At the r2SCAN+rVV10 level, C36H34N4O4 (P-1) shows a C 2p electron count per atom (filled states) of 2.7, a VBM-referenced center of mass of the occupied C 2p partial DOS of -5.98 eV, a H 1s electron count per atom (filled states) of 0.6, a VBM-referenced center of mass of the occupied H 1s partial DOS of -6.86 eV, an O 2p electron count per atom (filled states) of 4.3 and a VBM-referenced center of mass of the occupied O 2p partial DOS of -5.60 eV. At the r2SCAN+rVV10 level, Ag2MnGeTe4 (Pmn2_1, no. 31) shows a single-crystal elastic constant C11 of 62.2 GPa, a single-crystal elastic constant C12 of 35.0 GPa, a single-crystal elastic constant C13 of 30.2 GPa, a single-crystal elastic constant C22 of 61.9 GPa, a single-crystal elastic constant C23 of 34.6 GPa and a single-crystal elastic constant C33 of 76.2 GPa. According to r²SCAN, Pd7SbTe2 (I4/mmm) has a ρλ figure of merit along the worst transport axis of 24.2 ×10⁻¹⁶ Ω m². At the r2SCAN+rVV10 shifted to the HSE06 gap level, C10H14N4O2 (Cc, no. 9) shows a n(589 nm) at 36° from c of 1.72, an index of refraction for b-polarized light (589 nm) of 1.74 and a principal refractive index at 589 nm (50° from a) of 1.78. According to HSE06, CrSbF6 (R-3, no. 148) (+3% shear strain between [1-100] and [0001]) has a softest optical mode frequency at q = 0 (negative if unstable) of 44.93 cm⁻¹. According to r²SCAN, Rb3AuSn4 (Pmmn) has a splitting of the top two valence bands of 0.00 eV. According to r2SCAN+rVV10 shifted to the HSE06 gap, CsLaTeCl2 (Cmcm) has a refractive index at 589 nm for light polarized along a of 2.32, an index of refraction for b-polarized light (589 nm) of 1.94 and a nc(589 nm) of 2.33. According to r2SCAN+rVV10, Tl3Dy3HfS8 (R-3m, no. 166) has an atomic volume of 26.5 Å^3/atom. According to r²SCAN, LaPtAlGe (Cmcm, no. 63) has a single-crystal elastic constant C11 of 148 GPa, a single-crystal elastic constant C12 of 69.4 GPa, a single-crystal elastic constant C13 of 76.0 GPa, a single-crystal elastic constant C22 of 159 GPa, a single-crystal elastic constant C23 of 104 GPa and a single-crystal elastic constant C33 of 137 GPa. At the r2SCAN+rVV10 level, CsSb4O6Br (P6/mmm) shows a formation energy per atom of -1.50 eV atom⁻¹. At the r2SCAN+rVV10 level, CsLiSiP2 (C2/m, no. 12) shows a formation energy per atom of -0.58 eV atom⁻¹. According to r²SCAN, Zn2SiSe4 (I-42m, no. 121) (remark: signs depend on the cell's orientation) has a SHG coefficient d14 of 24.1 pm/V. According to rSCAN, ordered Mg0.75Cd0.25Te0.25S0.75 (R3m, no. 160) has a calculated VBM–CBM gap of 2.07 eV. At the r2SCAN+rVV10 shifted to the HSE06 gap level, RbTl4Br2Cl3 (Immm, no. 71) shows a refractive index at 589 nm for light polarized along a of 2.11, an index of refraction for b-polarized light (589 nm) of 2.15 and a nc(589 nm) of 2.11. At the PBEsol level, substitutional Re on the Sc site in rock-salt scandium monoselenide (Fm-3m, no. 225) (12.5% Re) shows a density of states within about 0.4 eV of the Fermi energy of 0.519 states/eV per atom. At the r²SCAN level, V2Rh3 (Immm, no. 71) shows a ρλ figure of merit along the worst transport axis of 19.5 ×10⁻¹⁶ Ω m². According to PBEsol, SrTcO3 (C2/m, no. 12) has a hole conductivity effective mass (directional harmonic mean) of 2.032 mₑ, a Hill shear modulus of 40.47 GPa, a Hill Young's modulus EH of 106.3 GPa, a Poisson's ratio from the Hill-averaged bulk and shear moduli of 0.313 and an isotropic aggregate VP of 5.321 km/s. In experiments on undoped HgO (Pnma), the band gap is 2.2 eV. According to HSE06+D3, substitutional Ge on the O site in cinnabar-type mercury(II) oxide (1 in 12) has a calculated maximum bandgap in the neighbourhood of the Fermi energy of 1.210 eV and a calculated occupied-unoccupied gap of 1.210 eV. According to r²SCAN, Y6Co2Au (Immm, no. 71) has a T_ord (mean field) of 537 K and a Curie-Weiss temperature θCW of 520 K. At the SevenNet-l3i5 (machine-learned potential) level, Pt2Ge (P6_3/mmc, no. 194) (remark: doubtful: it relaxed to a cell whose proportions differ from the given one's by over 8%) shows a softest optical mode frequency at q = 0 (negative if unstable) of -65.99 cm⁻¹. At the HSE06+D3(BJ) level, PoCl (C2/m, no. 12) shows a softest optical mode frequency at q = 0 (negative if unstable) of 33.67 cm⁻¹. According to r²SCAN, ordered Hf2CuAs0.5P0.5 (Pm, no. 6) has an atomic volume of 16.9 Å^3/atom. At the r²SCAN level, Na2Ru(NO)(NO2)4(OH)·2H2O (C2/m) shows a density-of-states mass of conduction electrons of 20 mₑ, a CB effective density of states at 300 K of 2.2e+21 per cm³, an energy separation to the next conduction band of 0.05 eV, a hole effective mass of 2.5 mₑ, a hole density-of-states effective mass of 7.8 mₑ and a 300 K effective density of valence-band states NV of 5.5e+20 per cm³. At the HSE06 level, the (201) surface plane of Mg4NiO5 (C2/m, no. 12) (terminated by a half-occupied layer of Ni over O, from the bulk band edges) shows a surface ionization energy of 5.69 eV. According to r2SCAN+U+rVV10, CoF2·2H2O (P-1, no. 2) has a mean local plus induced spin moment per Co atom of 3 Bohr magnetons. At the r²SCAN level, ThMn2Ge2 (I4/mmm) shows a compression modulus of 98 GPa. According to PBEsol, the (0001) surface of Fe3Ir (R-3m) (3.4 Å film) has a surface energy γ of 2.73 J m-2. At the r²SCAN level, NbPd9Zn2 (P4/mmm) shows a C_abs/V of a small sphere in water (400–700 nm) of 12 μm²/μm³ and a C_abs/V of a small sphere in water (700–1350 nm) of 3.6 μm²/μm³. At the HSE06 level, ordered Hg0.2Zn0.8S0.2Se0.8 (R3m, no. 160) (+0.5% biaxial strain in the (10-10) plane) shows a lattice parameter c of 50.24 Å, a density ρ of 5.652 g/cm³, a mean nearest-neighbour (NN) spacing of 2.458 Å, a shortest Se–neighbor distance in the first coordination shell of 2.464 Å, a distance from selenium to the furthest atom in its first coordination sphere of 2.634 Å and a strain perpendicular to the (10-10) plane of -0.433 %. According to r2SCAN+rVV10, boron disulfide (P2_1/c, no. 14) has a pressure coefficient of the highest-frequency mode of 5.8 cm-1/GPa, a γi of the highest-frequency mode of 0.08, a lowest Grüneisen parameter among modes from 50 cm-1 upward of -0.15 and a bulk modulus of elasticity of 14 GPa. According to r²SCAN, LaTi4Pd2 (I4_1/amd, no. 141) has an atomic volume of 19.6 Å^3/atom. According to r2SCAN+rVV10, VAu5BeSb3 (Cm, no. 8) has a formation energy per atom of -0.06 eV atom⁻¹.